Simulation summary

Calculations on the (10-10) surface of Sr3P2 (tristrontium diphosphide) in P-3m1 (4.4 Å thick layer) with WC (remark: doubtful: it includes the strain energy of another functional's geometry) yield a γ_surf of 1.06 J m-2.
Calculations on the (201) surface of Ho2Ge2O7 in P41212 with r²SCAN (remark: perhaps lowered by a distortion) yield a γ_surf of 1.44 J m-2.
With HSE06, we obtain for a (010)-oriented Al3B2P4As surface in Cm (3.6 Å thick layer) a γ_surf of 0.69 J m-2.
Calculations on a (110)-oriented ScCu2Al surface in Fm-3m with r²SCAN yield a γ_surf of 1.60 J m-2.
Calculations on a (001)-oriented MgNiO2 surface in I4_1/amd with r2SCAN+U yield a γ_surf of 1.11 J m-2.
Calculations on a (010)-oriented KAuCl2 surface in C2/m (14.8 Å thick layer) with r²SCAN yield a γ_surf of 0.12 J m-2.
With MS0, we obtain for a (11-20)-oriented Hf4ZnAlN2 surface in P-6m2 (8.0 Å thick layer) (remark: doubtful: it includes the strain energy of another functional's geometry) a γ_surf of 2.05 J m-2.
Calculations on a (11-20)-oriented Co6GaGe surface in P-6m2 with r²SCAN yield a γ_surf of 1.61 J m-2.